Simulation summary

Formula & Case & Method & Emission width at 300 K (hole capture at charge 0) [eV] \\
\hline
orthorhombic BaGeO3 & antimony at the germanium position & r2SCAN with HSE06 band edges & 0.82 \\